Calculated properties

Q: What does r²SCAN give for CuAg5 in C2/m?
A: The EFG V_zz (Cu) is -0.39 ×10²¹ V/m², the asymmetry parameter of the electric field gradient at Cu is 0.36, the Cu NQCC (absolute value) is 2.10 MHz and the Cu NQR frequency ν_NQR (highest line) is 1.07 MHz.

Q: What does r2SCAN+rVV10 give for LaAgSnSe3 in P2_1/m?
A: The EFG V_zz (Sn) is -8.16 ×10²¹ V/m² and the asymmetry parameter of the electric field gradient at Sn is 0.05.

Task: estimate the r²SCAN result for BaAu2Al4 in Pnma.
Answer: EFG V_zz (Ba) 2.03 ×10²¹ V/m², asymmetry parameter of the electric field gradient at Ba 0.40, Ba NQCC (absolute value) 11.6 MHz and Ba NQR frequency ν_NQR (highest line) 5.93 MHz

Q: What does r²SCAN give for CaMgCu2 in R-3m?
A: The EFG V_zz (Ca) is -2.61 ×10²¹ V/m², the asymmetry parameter of the electric field gradient at Ca is 0.00, the Ca NQCC (absolute value) is 2.58 MHz, the Ca NQR frequency ν_NQR (highest line) is 0.552 MHz, the EFG V_zz (Mg) is 2.69 ×10²¹ V/m² and the asymmetry parameter of the electric field gradient at Mg is 0.00.

Task: estimate the r2SCAN+U result for Cu2Mn3O8 in C2.
Answer: EFG V_zz (Cu) -16.6 ×10²¹ V/m², asymmetry parameter of the electric field gradient at Cu 0.33, Cu NQCC (absolute value) 88.3 MHz and Cu NQR frequency ν_NQR (highest line) 44.9 MHz

Task: estimate the r²SCAN result for Rb2TlBiO4 in I-4.
Answer: EFG V_zz (O) 8.85 ×10²¹ V/m², asymmetry parameter of the electric field gradient at O 0.26, O NQCC (absolute value) 5.48 MHz and O NQR frequency ν_NQR (highest line) 1.62 MHz

Task: estimate the r²SCAN result for SrAu9Bi2 in R-3m.
Answer: EFG V_zz (Sr) 3.94 ×10²¹ V/m², asymmetry parameter of the electric field gradient at Sr 0.00, Sr NQCC (absolute value) 29.1 MHz, Sr NQR frequency ν_NQR (highest line) 4.85 MHz, EFG V_zz (Bi) -10.3 ×10²¹ V/m² and asymmetry parameter of the electric field gradient at Bi 0.00

Q: What does r²SCAN give for Na3Li2NpO6 in C2/m?
A: The EFG V_zz (Li) is 0.034 ×10²¹ V/m², the asymmetry parameter of the electric field gradient at Li is 0.89, the Li NQCC (absolute value) is 0.032 MHz, the Li NQR frequency ν_NQR (highest line) is 0.018 MHz, the EFG V_zz (Np) is 14.5 ×10²¹ V/m² and the asymmetry parameter of the electric field gradient at Np is 0.48.

Task: estimate the r²SCAN result for LaIr4In in F-43m.
Answer: EFG V_zz (La) 0.00 ×10²¹ V/m² and EFG V_zz (In) 0.00 ×10²¹ V/m²

Task: estimate the r²SCAN result for Sc12MgNi6 in Im-3.
Answer: EFG V_zz (Sc) -1.41 ×10²¹ V/m², asymmetry parameter of the electric field gradient at Sc 0.70, Sc NQCC (absolute value) 7.50 MHz, Sc NQR frequency ν_NQR (highest line) 1.52 MHz, EFG V_zz (Mg) 0.00 ×10²¹ V/m² and EFG V_zz (Ni) -6.64 ×10²¹ V/m²

Task: estimate the r²SCAN result for ScRuPdAl in P4mm.
Answer: EFG V_zz (Sc) 1.03 ×10²¹ V/m², asymmetry parameter of the electric field gradient at Sc 0.00, Sc NQCC (absolute value) 5.50 MHz, Sc NQR frequency ν_NQR (highest line) 1.18 MHz, EFG V_zz (Ru) 2.68 ×10²¹ V/m² and asymmetry parameter of the electric field gradient at Ru 0.00

Task: estimate the r²SCAN result for Na3Y3(BO3)4 in P63mc.
Answer: EFG V_zz (Na) -0.82 ×10²¹ V/m², asymmetry parameter of the electric field gradient at Na 0.29, Na NQCC (absolute value) 2.06 MHz, Na NQR frequency ν_NQR (highest line) 1.04 MHz, EFG V_zz (Y) 7.33 ×10²¹ V/m² and asymmetry parameter of the electric field gradient at Y 0.64

Q: What does r2SCAN+rVV10 give for InSb3Se6 in P2_1/m?
A: The EFG V_zz (In) is -4.58 ×10²¹ V/m², the asymmetry parameter of the electric field gradient at In is 0.58, the In NQCC (absolute value) is 85.5 MHz and the In NQR frequency ν_NQR (highest line) is 13.8 MHz.

Q: What does r²SCAN give for LaCu4Si2 in Cmmm?
A: The EFG V_zz (La) is -1.81 ×10²¹ V/m², the asymmetry parameter of the electric field gradient at La is 0.55, the La NQCC (absolute value) is 9.00 MHz, the La NQR frequency ν_NQR (highest line) is 1.87 MHz, the EFG V_zz (Si) is 3.15 ×10²¹ V/m² and the asymmetry parameter of the electric field gradient at Si is 0.09.

Task: estimate the r²SCAN result for Ca2PtSi2 in P4/mbm.
Answer: EFG V_zz (Ca) -1.93 ×10²¹ V/m², asymmetry parameter of the electric field gradient at Ca 0.39, Ca NQCC (absolute value) 1.91 MHz, Ca NQR frequency ν_NQR (highest line) 0.403 MHz, EFG V_zz (Si) -3.44 ×10²¹ V/m² and asymmetry parameter of the electric field gradient at Si 0.45

Task: estimate the r2SCAN+rVV10 result for Ag2PbIrCl8 in P2/m.
Answer: EFG V_zz (Pb) 20.6 ×10²¹ V/m² and asymmetry parameter of the electric field gradient at Pb 0.24

Task: estimate the r²SCAN result for Sr2AlSi in P2_1/m.
Answer: EFG V_zz (Al) -0.53 ×10²¹ V/m², asymmetry parameter of the electric field gradient at Al 0.70, Al NQCC (absolute value) 1.88 MHz, Al NQR frequency ν_NQR (highest line) 0.522 MHz, EFG V_zz (Si) 0.40 ×10²¹ V/m² and asymmetry parameter of the electric field gradient at Si 0.38

Task: estimate the r²SCAN result for La2Zn2Ga in C2/m.
Answer: EFG V_zz (Ga) 1.76 ×10²¹ V/m², asymmetry parameter of the electric field gradient at Ga 0.22, Ga NQCC (absolute value) 7.28 MHz and Ga NQR frequency ν_NQR (highest line) 3.67 MHz

Q: What does r²SCAN give for Y2MnRh3 in R-3m?
A: The EFG V_zz (Rh) is -8.14 ×10²¹ V/m² and the asymmetry parameter of the electric field gradient at Rh is 0.94.

Q: What does r²SCAN give for NbWMo in C2/m?
A: The EFG V_zz (Nb) is 1.83 ×10²¹ V/m², the asymmetry parameter of the electric field gradient at Nb is 0.57, the Nb NQCC (absolute value) is 14.2 MHz, the Nb NQR frequency ν_NQR (highest line) is 2.30 MHz, the EFG V_zz (W) is -4.09 ×10²¹ V/m² and the asymmetry parameter of the electric field gradient at W is 0.66.

Q: What does r²SCAN give for ScFe6P4 in P-6m2?
A: The EFG V_zz (Sc) is -1.63 ×10²¹ V/m², the asymmetry parameter of the electric field gradient at Sc is 0.06, the Sc NQCC (absolute value) is 8.67 MHz and the Sc NQR frequency ν_NQR (highest line) is 1.86 MHz.

Q: What does r2SCAN+rVV10 give for LaAgSnTe3 in Cmcm?
A: The EFG V_zz (Ag) is 2.03 ×10²¹ V/m², the asymmetry parameter of the electric field gradient at Ag is 0.17, the EFG V_zz (La) is -2.86 ×10²¹ V/m², the asymmetry parameter of the electric field gradient at La is 0.71, the La NQCC (absolute value) is 14.2 MHz and the La NQR frequency ν_NQR (highest line) is 2.89 MHz.

Task: estimate the r2SCAN+rVV10 result for Tl3Ce2BiS6 in C2/m.
Answer: EFG V_zz (Bi) -5.47 ×10²¹ V/m², asymmetry parameter of the electric field gradient at Bi 0.23, Bi NQCC (absolute value) 55.8 MHz and Bi NQR frequency ν_NQR (highest line) 9.26 MHz

Q: What does r²SCAN give for HfZr2Zn2 in P4/mbm?
A: The EFG V_zz (Hf) is 7.70 ×10²¹ V/m², the asymmetry parameter of the electric field gradient at Hf is 0.00, the Hf NQCC (absolute value) is 628 MHz, the Hf NQR frequency ν_NQR (highest line) is 134 MHz, the EFG V_zz (Zr) is -5.90 ×10²¹ V/m² and the asymmetry parameter of the electric field gradient at Zr is 0.55.

Task: estimate the r2SCAN+rVV10 result for K2PdSe2 in Immm.
Answer: EFG V_zz (K) 1.42 ×10²¹ V/m², asymmetry parameter of the electric field gradient at K 0.45, K NQCC (absolute value) 2.07 MHz, K NQR frequency ν_NQR (highest line) 1.07 MHz, EFG V_zz (Se) -20.9 ×10²¹ V/m² and asymmetry parameter of the electric field gradient at Se 0.17

Q: What does r²SCAN give for Sc6Co7Al16 in Fm-3m?
A: The EFG V_zz (Sc) is 4.76 ×10²¹ V/m², the asymmetry parameter of the electric field gradient at Sc is 0.00, the Sc NQCC (absolute value) is 25.3 MHz and the Sc NQR frequency ν_NQR (highest line) is 5.43 MHz.

Q: What does r2SCAN+rVV10 give for AsP3 in Pm?
A: The EFG V_zz (As) is -13.5 ×10²¹ V/m², the asymmetry parameter of the electric field gradient at As is 0.26, the As NQCC (absolute value) is 102 MHz and the As NQR frequency ν_NQR (highest line) is 51.5 MHz.

Task: estimate the r²SCAN result for Ti2V4Au3C3 in C2/c.
Answer: EFG V_zz (Ti) 1.98 ×10²¹ V/m², asymmetry parameter of the electric field gradient at Ti 0.25, Ti NQCC (absolute value) 11.8 MHz and Ti NQR frequency ν_NQR (highest line) 2.52 MHz

Task: estimate the r2SCAN+rVV10 result for BiXeF7 in P2_1/c.
Answer: EFG V_zz (Bi) 27.3 ×10²¹ V/m², asymmetry parameter of the electric field gradient at Bi 0.05, Bi NQCC (absolute value) 279 MHz, Bi NQR frequency ν_NQR (highest line) 46.5 MHz, EFG V_zz (Xe) 260 ×10²¹ V/m² and asymmetry parameter of the electric field gradient at Xe 0.01

Task: estimate the r2SCAN+rVV10 result for Sr3InO in C2/m.
Answer: EFG V_zz (In) -7.07 ×10²¹ V/m², asymmetry parameter of the electric field gradient at In 0.64, In NQCC (absolute value) 132 MHz, In NQR frequency ν_NQR (highest line) 21.3 MHz, EFG V_zz (O) -1.79 ×10²¹ V/m² and asymmetry parameter of the electric field gradient at O 0.64

Q: What does r²SCAN give for TlTa(PO4)2 in C2/m?
A: The EFG V_zz (Tl) is -5.00 ×10²¹ V/m², the asymmetry parameter of the electric field gradient at Tl is 0.85, the EFG V_zz (Ta) is -6.94 ×10²¹ V/m², the asymmetry parameter of the electric field gradient at Ta is 0.78, the Ta NQCC (absolute value) is 532 MHz and the Ta NQR frequency ν_NQR (highest line) is 107 MHz.

Q: What does r²SCAN give for Ag2V2O7 in C2/m?
A: The EFG V_zz (Ag) is 11.0 ×10²¹ V/m², the asymmetry parameter of the electric field gradient at Ag is 0.30, the EFG V_zz (V) is 4.11 ×10²¹ V/m², the asymmetry parameter of the electric field gradient at V is 0.63, the V NQCC (absolute value) is 5.16 MHz and the V NQR frequency ν_NQR (highest line) is 1.06 MHz.